When IrZn₃ [I4/mmm] is calculated with r2SCAN, the wavelength of the reflectance dip is 430 nm and the dip reflectance is 40 %.
We ran r2SCAN+rVV10 on SrLaPd [Cmcm] and found that its wavelength of the reflectance dip is 400 nm and its dip reflectance is 34 %.
We ran r2SCAN on CaScAs [I4/mmm] and found that its wavelength of the reflectance dip is 590 nm and its dip reflectance is 23 %.
We ran r2SCAN on MoFeSi [F-43m] and found that its wavelength of the reflectance dip is 480 nm and its dip reflectance is 52 %.
When Ti4WIr [P-3m1] is calculated with r2SCAN, the wavelength of the reflectance dip is 410 nm and the dip reflectance is 49 %.
We ran r2SCAN on Sc₂ZrPt₂ [P4/mbm] and found that its wavelength of the reflectance dip is 400 nm and its dip reflectance is 39 %.
We ran r2SCAN on Pd₃Cd₂In₂ [R-3m] and found that its wavelength of the reflectance dip is 410 nm and its dip reflectance is 37 %.
When CuAuIn₂Se₄ [I-42m] is calculated with r2SCAN+rVV10, the wavelength of the reflectance dip is 540 nm and the dip reflectance is 26 %.
When BaPd2GeSe4 [I-42m] is calculated with r2SCAN+rVV10, the wavelength of the reflectance dip is 450 nm and the dip reflectance is 22 %.
We ran r2SCAN on Y₂RhIrAl₄ [Amm2] and found that its wavelength of the reflectance dip is 460 nm and its dip reflectance is 44 %.
When ScRhIrZn [F-43m] is calculated with r2SCAN, the wavelength of the reflectance dip is 430 nm and the dip reflectance is 37 %.
When Zn5Al4 [I4/mmm] is calculated with r2SCAN, the wavelength of the reflectance dip is 630 nm and the dip reflectance is 71 %.
When YPdZnGe2 [I-4m2] is calculated with r2SCAN, the wavelength of the reflectance dip is 520 nm and the dip reflectance is 44 %.
We ran r2SCAN on HfPd₅In₂ [I4/mmm] and found that its wavelength of the reflectance dip is 690 nm and its dip reflectance is 49 %.
When MgNiSi₃ [Cmmm] is calculated with r2SCAN, the wavelength of the reflectance dip is 600 nm and the dip reflectance is 47 %.
When Sc₆RuPd [I4/mmm] is calculated with r2SCAN, the wavelength of the reflectance dip is 540 nm and the dip reflectance is 41 %.
When Sr₃AuSn₃Bi₂ [P-62m] is calculated with r2SCAN+rVV10, the wavelength of the reflectance dip is 740 nm and the dip reflectance is 44 %.
When YCrAl₅ [P4/mmm] is calculated with r2SCAN, the wavelength of the reflectance dip is 500 nm and the dip reflectance is 49 %.
We ran r2SCAN on YMg2Au [F-43m] and found that its wavelength of the reflectance dip is 540 nm and its dip reflectance is 34 %.
We ran r2SCAN on La₂NiAu₃Ga₄ [P-4m2] and found that its wavelength of the reflectance dip is 420 nm and its dip reflectance is 40 %.
When Sr₂Pt₄BiSb₃ [P-4m2] is calculated with r2SCAN, the wavelength of the reflectance dip is 450 nm and the dip reflectance is 32 %.
We ran r2SCAN on Zn₅In [P4/mmm] and found that its wavelength of the reflectance dip is 600 nm and its dip reflectance is 80 %.
When Zr₂Te₃ [P2₁/m] is calculated with r2SCAN+rVV10, the wavelength of the reflectance dip is 600 nm and the dip reflectance is 33 %.
We ran r2SCAN on Sc₂GeP [R-3m] and found that its wavelength of the reflectance dip is 510 nm and its dip reflectance is 40 %.
We ran r2SCAN on SrCaMgZn [P4mm] and found that its wavelength of the reflectance dip is 610 nm and its dip reflectance is 56 %.
We ran r2SCAN+rVV10 on Ag₄GaTe₅ [I4/m] and found that its wavelength of the reflectance dip is 420 nm and its dip reflectance is 31 %.
We ran r2SCAN on Sc₂Rh₂In [Immm] and found that its wavelength of the reflectance dip is 660 nm and its dip reflectance is 43 %.
When Ti2CrIr2PdAl2 [P-4m2] is calculated with r2SCAN, the wavelength of the reflectance dip is 450 nm and the dip reflectance is 45 %.
We ran r2SCAN on Nb₄Ni₂N [Fd-3m] and found that its wavelength of the reflectance dip is 450 nm and its dip reflectance is 51 %.
We ran r2SCAN on YPd3Pt2 [R-3m] and found that its wavelength of the reflectance dip is 470 nm and its dip reflectance is 39 %.
We ran r2SCAN on CaFe₂Ga₂C [P4/mmm] and found that its wavelength of the reflectance dip is 580 nm and its dip reflectance is 43 %.
We ran r2SCAN on NbPd3Al2 [P4/mmm] and found that its wavelength of the reflectance dip is 480 nm and its dip reflectance is 39 %.